DFT results

GaMn₃C (Pm3̄m) | DFT (r2SCAN) | density of electronic states at ε_F: 0.46 per eV per atom